GW (G₀W₀@r2SCAN) predicts that VInSbF₆ [P3] has a computed VBM–CBM gap of 3.2 eV.